DFT results

Task: estimate the HSE result for C26H40FeN2O2 in P-1.
Answer: calculated band gap 5.02 eV